Calculated properties

DFT (r2SCAN) predicts that BaGeMg₃N₄ (Cm) has a F_vib(50 K) of 67 meV per atom, a F_vib(100 K) of 65 meV per atom, a F_vib(200 K) of 57 meV per atom, a F_vib(298 K) of 41 meV per atom, a F_vib(600 K) of -43 meV per atom and a F_vib(1000 K) of -210 meV per atom.
r2SCAN+U+rVV10 predicts that Rb2TiCl4 (I4/mmm) has a me* in the ab plane of 4.2 m_0 and an electron effective mass along the c axis of 5.4 m_0.
r2SCAN+rVV10 predicts that MgTe₈Tl₄U₃ (R3̄m) has a 5s orbital population per Te atom (occupied states) of 1.7, a barycentre of the filled part of the Te 5s band referenced to the Fermi energy of -11.15 eV, a 5p orbital population per Te atom (occupied states) of 4.4 and a barycentre of the filled part of the Te 5p band referenced to the Fermi energy of -2.67 eV.
MACE-MPA-0 (machine-learned potential) predicts that CrGaRh (P3m1) has a G_Hill of 64.42 GPa, a Young's modulus (Voigt–Reuss–Hill average) of 169.7 GPa, an elastic stiffness c11 of 247.9 GPa, an elastic stiffness c12 of 102.0 GPa, an elastic stiffness c13 of 101.2 GPa and an elastic stiffness c33 of 292.7 GPa.